Calculated properties

| Formula | Symmetry | Method | Result |
|---|---|---|---|
| CaGa3 | Pm-3m | MACE-MPA-0 (machine-learned potential) | unit cell volume 81.83 Å³; number of formula units Z 1 |
| ZnFe3O4 | C2/c, #15 | PBE+U | unit cell volume 338.6 Å³; number of formula units Z 4 |
| Cr4CH3 | Pm-3m | OFR2 | unit cell volume (Z = 1) 58.80 Å³ |
| HgSe | Cmc21, #36 | GGA-PBEsol | unit cell volume (Z = 4) 230.9 Å³ |
| silver subfluoride (Ag2F) | P-3m1 | GGA-PBEsol | unit cell volume 43.14 Å³; number of formula units Z 1 |
| (N2S3)(AsF6)2 | C2, #5 | r²SCAN+D4 | unit cell volume 549.1 Å³; number of atoms in the cell 38 |
| LaW2Ge2C | P4/mmm, #123 | HISS+SOC | unit cell volume 100.1 Å³; number of atoms in the cell 6 |
| B2 NbRu | Pm-3m | GGA-PBEsol | unit cell volume 30.88 Å³; number of formula units Z 1; volume per atom 15.44 Å³ |
| D019 WCo3 | - | GGA-PBE | unit cell volume (8 atoms) 92.56 Å³; volume per atom 11.57 Å³ |
| VSnS2Se2 | P-3m1, #164 | rVV10 | unit cell volume 134.7 Å³; number of atoms in the cell 6 |
| AgMg2InSe4 | Pmn21, #31 | r²SCAN | unit cell volume (Z = 2) 435.4 Å³ |
| ZrNiSn half-Heusler | - | DFT-LDA | unit cell volume (Z = 4) 217.5 Å³ |
| wurtzite-stannite MgCu2SiS4 | - | r²SCAN | unit cell volume 297.2 Å³; number of atoms in the cell 16 |
| BaCrN2 | Cmce, #64 | r²SCAN | unit cell volume 519.4 Å³; number of atoms in the cell 32; volume per atom 16.23 Å³ |
| Bi2RuVO6 | P4/mmm | CHGNet 0.3.0 (machine-learned potential) | unit cell volume 124.5 Å³; number of atoms in the cell 10 |
| B-Ta2O5 | - | GGA-PBE | unit cell volume 347.4 Å³; number of atoms in the cell 28 |